- trigonal VHfWO6 [P312]: LDA (remark: not the ground state) net magnetic moment per f.u. 2.48 Bohr magnetons
- triclinic AlCo2LaO5 [P-1]: r²SCAN+U total spin moment 0.00 μB per formula unit
- hexagonal SrLiSb [P-62m]: PBE net moment per formula unit 0.00 μB
- orthorhombic Ni2CoV3Si3 [Amm2]: r2SCAN total spin moment 0.00 μB/formula unit